First-principles data

Within r2SCAN, amorphous Cu90Hf10 (remark: a learned potential made the glass; some cells are partly ordered) is found to have a Kubo-Greenwood resistivity at 300 K of 85.0 μΩ cm. a-Ni0.5Ta0.2B0.3 was studied in r2SCAN (remark: a learned potential made the glass), where its Kubo-Greenwood resistivity at 300 K equals 188 μΩ cm. a-Al12W68Y20 was studied in r2SCAN (remark: a learned potential made the glass; the alloy has partly unmixed), where its Kubo-Greenwood resistivity at 300 K equals 179 μΩ cm. amorphous Ni68Si27W5 was studied in r2SCAN (remark: a learned potential made the glass; some cells are partly ordered), where its Kubo-Greenwood resistivity at 300 K equals 140 μΩ cm. a-W53Y47 was studied in r2SCAN (remark: a learned potential made the glass; the alloy has partly unmixed), where its Kubo-Greenwood resistivity at 300 K equals 199 μΩ cm. Within r2SCAN, melt-quenched amorphous Ta0.75N0.25 (remark: a learned potential made the glass; some cells are partly ordered) is found to have a Kubo-Greenwood resistivity at 300 K of 201 μΩ cm. Within r2SCAN, a-Si39Zr61 (remark: a learned potential made the glass) is found to have a Kubo-Greenwood resistivity at 300 K of 214 μΩ cm.